compound  symmetry  theory  result
monoclinic Ba2V4Te3O18  No. 15  DFT-PBEsol  volume of the conventional unit cell (108 atoms) 1612 Å³; volume per atom 14.93 Å³
cubic ordered Ga0.875Al0.125P  No. 216  DFT-HSE06  volume of the conventional unit cell (64 atoms) 1306 Å³
Bi4S3Te3  Immm  MACE-MPA-0 (machine-learned potential)  volume of the conventional unit cell 605.7 Å³; number of formula units Z 2
YScInN3  Cmcm  PET-OMAD-S (machine-learned potential)  volume of the conventional unit cell 305.7 Å³; number of formula units Z 4; volume per atom 12.74 Å³
cubic Sr2Ir  No. 225  PET-OMat-S (machine-learned potential)  volume of the conventional unit cell 384.1 Å³; number of formula units Z 4; volume per atom 32.01 Å³
monoclinic CaBi2O4  No. 12  r2SCAN+rVV10  volume of the conventional unit cell 236.6 Å³; number of atoms in the cell 14
trigonal Ga2SeS  No. 164  r2SCAN+rVV10  volume of the conventional unit cell 184.6 Å³; number of formula units Z 2; volume per atom 23.08 Å³
Mn3Si  Fm-3m  PBE+D3  volume of the conventional unit cell (Z = 4) 172.6 Å³
NaAlGa  P4/nmm  DFT-PBEsol  volume of the conventional unit cell 127.5 Å³; number of formula units Z 2
cubic K3SbSe4 (potassium tetraselenoantimonate)  No. 217  DFT-PBE  volume of the conventional unit cell 542.6 Å³; number of formula units Z 2; volume per atom 33.91 Å³
trigonal MgLaAlPb2  No. 156  DFT-r2SCAN  volume of the conventional unit cell 145.8 Å³; number of formula units Z 1
rhombohedral Co3RuS8  No. 148  DFT-r2SCAN  volume of the conventional unit cell (hexagonal axes) 516.2 Å³; number of formula units Z 3
orthorhombic ZrO2 (zirconia)  No. 29  AM05  volume of the conventional unit cell 135.5 Å³; number of formula units Z 4; volume per atom 11.29 Å³
Sc4Zr3O12  R-3  rigid-ion Morse (force field)  volume of the conventional unit cell (hexagonal axes, Z = 3) 691.5 Å³; volume per atom 12.13 Å³
antiperovskite Sr3SnO  -  SOGGA11-X  volume of the conventional unit cell 137.0 Å³; number of formula units Z 1
trigonal TaV2RuCN3  No. 156  PET-OMAD-S (machine-learned potential)  volume of the conventional unit cell 74.92 Å³; number of atoms in the cell 8
tetragonal CaTa2O6 (calcium metatantalate)  No. 123  DFT-PBEsol  volume of the conventional unit cell (Z = 1) 120.8 Å³; volume per atom 13.42 Å³
cubic Co2NiAl  No. 225  PET-OMat-S (machine-learned potential)  volume of the conventional unit cell 180.5 Å³; number of atoms in the cell 16
C49 titanium disilicide  -  SevenNet-0 (machine-learned potential)  volume of the conventional unit cell 172.2 Å³; number of formula units Z 4
tetragonal SrCoIn5  No. 123  DFT-r2SCAN  volume of the conventional unit cell 165.7 Å³; number of formula units Z 1
Rh6ZnAl5  Immm  DFT-r2SCAN  volume of the conventional unit cell 316.6 Å³; number of atoms in the cell 24
tetragonal SbH4Br  No. 129  PET-OMAD-S+D3(BJ) (machine-learned potential)  volume of the conventional unit cell 162.3 Å³; number of formula units Z 2; volume per atom 13.52 Å³
Hf4InC3  P63/mmc  DFT-PBEsol  volume of the conventional unit cell (Z = 2) 237.0 Å³; volume per atom 14.81 Å³
Ag2GeS3  Cc  DFT-r2SCAN  volume of the conventional unit cell (Z = 4) 522.7 Å³